First-principles data

1. UNiAl [P-62m]: r2SCAN meta-GGA maximum ρλ over the transport axes 66.3 ×10⁻¹⁶ Ω m²
2. amorphous ZnSnO3, interstitial C, mean over sites, Fermi level at the valence band's top, against graphite: r2SCAN meta-GGA (remark: the same calculation in HSE06 failed its lab check; a learned potential made the glass) formation energy of the +4 charge state -3.71 eV, formation energy of the +2 charge state -1.22 eV, formation energy of the 0 charge state 2.36 eV